RuAsP (space group Pmn2$_{1}$, #31), hole transport
functional: HSE06+SOC
S (900 K, doping 1e+18 cm⁻³): 624 μV K⁻¹
S (900 K, doping 1e+19 cm⁻³): 498 μV K⁻¹
S (900 K, doping 1e+20 cm⁻³): 310 μV K⁻¹
S (900 K, doping 1e+21 cm⁻³): 160 μV K⁻¹

Ag$_{2}$GeP$_{2}$ (space group I$\bar{4}$2d, #122), mobile electrons
functional: HSE06+SOC
S (900 K, doping 1e+18 cm⁻³): -41 μV K⁻¹
S (900 K, doping 1e+19 cm⁻³): -167 μV K⁻¹
S (900 K, doping 1e+20 cm⁻³): -99 μV K⁻¹

lithium tetrabromogallate (space group P2$_{1}$/c, #14), mobile electrons
functional: r2SCAN+SOC
S (900 K, doping 1e+18 cm⁻³): -620 μV K⁻¹
S (900 K, doping 1e+19 cm⁻³): -423 μV K⁻¹
S (900 K, doping 1e+20 cm⁻³): -238 μV K⁻¹
S (900 K, doping 1e+21 cm⁻³): -104 μV K⁻¹

Sr$_{6}$TeSe$_{5}$ (space group C2/m, #12), hole transport
functional: r2SCAN+SOC
S (900 K, doping 1e+18 cm⁻³): 654 μV K⁻¹
S (900 K, doping 1e+19 cm⁻³): 456 μV K⁻¹
S (900 K, doping 1e+20 cm⁻³): 262 μV K⁻¹
S (900 K, doping 1e+21 cm⁻³): 96 μV K⁻¹

silver(I) triflate (space group R$\bar{3}$, #148), hole transport
functional: r2SCAN+SOC
S (900 K, doping 1e+18 cm⁻³): 762 μV K⁻¹
S (900 K, doping 1e+19 cm⁻³): 564 μV K⁻¹
S (900 K, doping 1e+20 cm⁻³): 365 μV K⁻¹
S (900 K, doping 1e+21 cm⁻³): 163 μV K⁻¹

Ca$_{2}$Zn$_{2}$P$_{3}$ (space group C2/m, #12), mobile electrons
functional: r2SCAN+SOC
remark: The undoped crystal's own electrons and holes change the coefficient by 10 μV/K or more up to 10¹⁸ per cm³ at 600 K and up to 10¹⁹ at 900 K, and the second set's often at heavier doping and lower temperature too. Those values hang on the gap, and on giving electrons and holes the same relaxation time. r2SCAN usually makes a gap too narrow. HSE06 gives these bands a gap of 0.98 eV
S (900 K, doping 1e+18 cm⁻³): -45 μV K⁻¹
S (900 K, doping 1e+19 cm⁻³): -326 μV K⁻¹
S (900 K, doping 1e+20 cm⁻³): -228 μV K⁻¹
S (900 K, doping 1e+21 cm⁻³): -58 μV K⁻¹

Ba3MgTa2O9 (space group P-3m1), electrons
functional: HSE06+SOC
S (900 K, doping 1e+18 cm⁻³): -698 μV K⁻¹
S (900 K, doping 1e+19 cm⁻³): -500 μV K⁻¹
S (900 K, doping 1e+20 cm⁻³): -312 μV K⁻¹
S (900 K, doping 1e+21 cm⁻³): -156 μV K⁻¹

Ba$_{3}$W$_{2}$O$_{9}$ (space group R$\bar{3}$c, #167), mobile electrons
functional: HSE06+SOC
S (900 K, doping 1e+18 cm⁻³): -796 μV K⁻¹
S (900 K, doping 1e+19 cm⁻³): -598 μV K⁻¹
S (900 K, doping 1e+20 cm⁻³): -399 μV K⁻¹
S (900 K, doping 1e+21 cm⁻³): -199 μV K⁻¹

tantalum oxide phosphate (space group P4/n, #85), mobile electrons
functional: r2SCAN+SOC
S (900 K, doping 1e+18 cm⁻³): -827 μV K⁻¹
S (900 K, doping 1e+19 cm⁻³): -629 μV K⁻¹
S (900 K, doping 1e+20 cm⁻³): -432 μV K⁻¹
S (900 K, doping 1e+21 cm⁻³): -240 μV K⁻¹

Gd2S3-type Sc2O3 (space group Pnma), electrons
functional: r2SCAN+SOC
S (900 K, doping 1e+18 cm⁻³): -617 μV K⁻¹
S (900 K, doping 1e+19 cm⁻³): -420 μV K⁻¹
S (900 K, doping 1e+20 cm⁻³): -228 μV K⁻¹
S (900 K, doping 1e+21 cm⁻³): -77 μV K⁻¹

GeOF2 (space group Pnna), holes
functional: r2SCAN+SOC
remark: The holes are so heavy that they may hop rather than move in bands, which the calculation assumes
S (900 K, doping 1e+18 cm⁻³): 899 μV K⁻¹
S (900 K, doping 1e+19 cm⁻³): 700 μV K⁻¹
S (900 K, doping 1e+20 cm⁻³): 502 μV K⁻¹
S (900 K, doping 1e+21 cm⁻³): 302 μV K⁻¹

AgHg$_{2}$BSe$_{4}$ (space group I$\bar{4}$, #82), hole transport
functional: HSE06+SOC
S (900 K, doping 1e+18 cm⁻³): 40 μV K⁻¹
S (900 K, doping 1e+19 cm⁻³): 491 μV K⁻¹
S (900 K, doping 1e+20 cm⁻³): 325 μV K⁻¹
S (900 K, doping 1e+21 cm⁻³): 164 μV K⁻¹

Ba$_{2}$Pd(AsO$_{4}$)$_{2}$ (space group C2/m, #12), mobile electrons
functional: HSE06+SOC
S (900 K, doping 1e+18 cm⁻³): -760 μV K⁻¹
S (900 K, doping 1e+19 cm⁻³): -561 μV K⁻¹
S (900 K, doping 1e+20 cm⁻³): -362 μV K⁻¹
S (900 K, doping 1e+21 cm⁻³): -155 μV K⁻¹

lead disulfide (space group I4/mcm, #140), hole transport
functional: HSE06+SOC
S (900 K, doping 1e+18 cm⁻³): -5 μV K⁻¹
S (900 K, doping 1e+19 cm⁻³): 150 μV K⁻¹
S (900 K, doping 1e+20 cm⁻³): 100 μV K⁻¹

NaSr$_{3}$NbO$_{6}$ (space group R$\bar{3}$c, #167), mobile electrons
functional: HSE06+SOC
S (900 K, doping 1e+18 cm⁻³): -776 μV K⁻¹
S (900 K, doping 1e+19 cm⁻³): -578 μV K⁻¹
S (900 K, doping 1e+20 cm⁻³): -379 μV K⁻¹
S (900 K, doping 1e+21 cm⁻³): -182 μV K⁻¹

GaBF$_{4}$ (space group Pnma, #62), hole transport
functional: HSE06+SOC
remark: The holes are so heavy that they may hop rather than move in bands, which the calculation assumes
S (900 K, doping 1e+18 cm⁻³): 878 μV K⁻¹
S (900 K, doping 1e+19 cm⁻³): 680 μV K⁻¹
S (900 K, doping 1e+20 cm⁻³): 482 μV K⁻¹
S (900 K, doping 1e+21 cm⁻³): 284 μV K⁻¹

lithium tellurite (space group C2/c, #15), mobile electrons
functional: HSE06+SOC
S (900 K, doping 1e+18 cm⁻³): -714 μV K⁻¹
S (900 K, doping 1e+19 cm⁻³): -516 μV K⁻¹
S (900 K, doping 1e+20 cm⁻³): -318 μV K⁻¹
S (900 K, doping 1e+21 cm⁻³): -122 μV K⁻¹

NaAu(IO$_{3}$)$_{4}$ (space group P1, #1), mobile electrons
functional: r2SCAN+SOC
S (900 K, doping 1e+18 cm⁻³): -763 μV K⁻¹
S (900 K, doping 1e+19 cm⁻³): -565 μV K⁻¹
S (900 K, doping 1e+20 cm⁻³): -366 μV K⁻¹
S (900 K, doping 1e+21 cm⁻³): -157 μV K⁻¹

MgSnAsP (space group I2$_{1}$2$_{1}$2$_{1}$, #24), hole transport
functional: HSE06+SOC
S (900 K, doping 1e+18 cm⁻³): 691 μV K⁻¹
S (900 K, doping 1e+19 cm⁻³): 494 μV K⁻¹
S (900 K, doping 1e+20 cm⁻³): 302 μV K⁻¹
S (900 K, doping 1e+21 cm⁻³): 138 μV K⁻¹

As$_{2}$Se$_{2}$S (space group C2/m, #12), hole transport
functional: r2SCAN+SOC
remark: The undoped crystal's own electrons and holes change the coefficient by 10 μV/K or more up to 10¹⁸ per cm³ at 600 K and up to 10¹⁹ at 900 K, and the second set's often at heavier doping and lower temperature too. Those values, of which some even have their sign reversed, hang on the gap, and on giving electrons and holes the same relaxation time. r2SCAN usually makes a gap too narrow. HSE06 gives these bands a gap of 1.08 eV
S (900 K, doping 1e+18 cm⁻³): -84 μV K⁻¹
S (900 K, doping 1e+19 cm⁻³): 452 μV K⁻¹
S (900 K, doping 1e+20 cm⁻³): 311 μV K⁻¹
S (900 K, doping 1e+21 cm⁻³): 126 μV K⁻¹

Y2S3 (space group Pnma), holes
functional: HSE06+SOC
S (900 K, doping 1e+18 cm⁻³): 654 μV K⁻¹
S (900 K, doping 1e+19 cm⁻³): 457 μV K⁻¹
S (900 K, doping 1e+20 cm⁻³): 265 μV K⁻¹
S (900 K, doping 1e+21 cm⁻³): 104 μV K⁻¹

Ca3SnF2 (space group Cmcm), electrons
functional: r2SCAN+SOC
remark: The undoped crystal's own electrons and holes change the coefficient by 10 μV/K or more up to 10¹⁸ per cm³ at 900 K, and the second set's often at heavier doping and lower temperature too. Those values hang on the gap, and on giving electrons and holes the same relaxation time. r2SCAN usually makes a gap too narrow. HSE06 gives these bands a gap of 1.39 eV
S (900 K, doping 1e+18 cm⁻³): -708 μV K⁻¹
S (900 K, doping 1e+19 cm⁻³): -536 μV K⁻¹
S (900 K, doping 1e+20 cm⁻³): -340 μV K⁻¹
S (900 K, doping 1e+21 cm⁻³): -160 μV K⁻¹

ordered CdTe$_{0.25}$Se$_{0.75}$ (space group P$\bar{4}$3m, #215), mobile electrons
functional: r2SCAN+SOC
S (900 K, doping 1e+18 cm⁻³): -342 μV K⁻¹
S (900 K, doping 1e+19 cm⁻³): -169 μV K⁻¹

DyCuW$_{2}$O$_{8}$ (space group P$\bar{1}$, #2), hole transport
functional: r2SCAN+SOC
remark: The undoped crystal's own electrons and holes change the coefficient by 10 μV/K or more up to 10¹⁸ per cm³ at 900 K, and the second set's often at heavier doping and lower temperature too. Those values hang on the gap, and on giving electrons and holes the same relaxation time. r2SCAN usually makes a gap too narrow. In the DFT code and without spin-orbit coupling, HSE06 gives these bands a gap of 2.37 eV
S (900 K, doping 1e+18 cm⁻³): 483 μV K⁻¹
S (900 K, doping 1e+19 cm⁻³): 581 μV K⁻¹
S (900 K, doping 1e+20 cm⁻³): 386 μV K⁻¹
S (900 K, doping 1e+21 cm⁻³): 188 μV K⁻¹

Y$_{3}$CuGeSe$_{7}$ (space group P6$_{3}$, #173), hole transport
functional: HSE06+SOC
S (900 K, doping 1e+18 cm⁻³): 650 μV K⁻¹
S (900 K, doping 1e+19 cm⁻³): 453 μV K⁻¹
S (900 K, doping 1e+20 cm⁻³): 261 μV K⁻¹
S (900 K, doping 1e+21 cm⁻³): 97 μV K⁻¹

SrCu2SiSe4 (space group I222), electrons
functional: HSE06+SOC
S (900 K, doping 1e+18 cm⁻³): -516 μV K⁻¹
S (900 K, doping 1e+19 cm⁻³): -320 μV K⁻¹
S (900 K, doping 1e+20 cm⁻³): -146 μV K⁻¹

BaZnO2 (space group Cmcm), electrons
functional: r2SCAN+SOC
S (900 K, doping 1e+18 cm⁻³): -509 μV K⁻¹
S (900 K, doping 1e+19 cm⁻³): -314 μV K⁻¹
S (900 K, doping 1e+20 cm⁻³): -140 μV K⁻¹

Cu$_{2}$SnTe$_{3}$ (space group Imm2, #44), mobile electrons
functional: r2SCAN+SOC
remark: The undoped crystal's own electrons and holes change the coefficient by 10 μV/K or more up to 10²⁰ per cm³ at 300 K, up to 10²⁰ at 600 K and up to 10²⁰ at 900 K, and the second set's often at heavier doping and lower temperature too. Those values hang on the overlap, and on giving electrons and holes the same relaxation time. r2SCAN can close a real gap. HSE06 gives these bands no gap
S (900 K, doping 1e+18 cm⁻³): -15 μV K⁻¹
S (900 K, doping 1e+19 cm⁻³): -17 μV K⁻¹
S (900 K, doping 1e+20 cm⁻³): -37 μV K⁻¹
S (900 K, doping 1e+21 cm⁻³): -84 μV K⁻¹

germanous oxide (space group Pbcm, #57), mobile electrons
functional: HSE06+SOC
S (900 K, doping 1e+18 cm⁻³): -678 μV K⁻¹
S (900 K, doping 1e+19 cm⁻³): -480 μV K⁻¹
S (900 K, doping 1e+20 cm⁻³): -286 μV K⁻¹
S (900 K, doping 1e+21 cm⁻³): -122 μV K⁻¹

CeTi2O6 (space group C2/c), electrons
functional: r2SCAN+SOC
remark: The undoped crystal's own electrons and holes change the coefficient by 10 μV/K or more up to 10¹⁹ per cm³ at 900 K, and the second set's often at heavier doping and lower temperature too. Those values hang on the gap, and on giving electrons and holes the same relaxation time. r2SCAN usually makes a gap too narrow. HSE06 gives these bands a gap of 3.08 eV; The electrons are so heavy that they may hop rather than move in bands, which the calculation assumes
S (900 K, doping 1e+18 cm⁻³): -77 μV K⁻¹
S (900 K, doping 1e+19 cm⁻³): -716 μV K⁻¹
S (900 K, doping 1e+20 cm⁻³): -530 μV K⁻¹
S (900 K, doping 1e+21 cm⁻³): -331 μV K⁻¹

AgBiSCl$_{2}$ (space group Cmcm, #63), hole transport
functional: r2SCAN+SOC
remark: The undoped crystal's own electrons and holes change the coefficient by 10 μV/K or more up to 10¹⁹ per cm³ at 900 K, and the second set's often at heavier doping and lower temperature too. Those values hang on the gap, and on giving electrons and holes the same relaxation time. r2SCAN usually makes a gap too narrow. HSE06 gives these bands a gap of 1.55 eV
S (900 K, doping 1e+18 cm⁻³): 200 μV K⁻¹
S (900 K, doping 1e+19 cm⁻³): 541 μV K⁻¹
S (900 K, doping 1e+20 cm⁻³): 361 μV K⁻¹
S (900 K, doping 1e+21 cm⁻³): 172 μV K⁻¹

Ag$_{2}$SiS$_{3}$ (space group P2$_{1}$/c, #14), hole transport
functional: HSE06+SOC
S (900 K, doping 1e+18 cm⁻³): 762 μV K⁻¹
S (900 K, doping 1e+19 cm⁻³): 564 μV K⁻¹
S (900 K, doping 1e+20 cm⁻³): 366 μV K⁻¹
S (900 K, doping 1e+21 cm⁻³): 176 μV K⁻¹